Calculated properties

Ba2PtAl (R3m) was studied in PET-MAD-S 1.6 (machine-learned potential), where its unit-cell volume (hexagonal axes) equals 458.3 Å³, its number of formula units Z equals 3 and its volume per atom equals 38.19 Å³.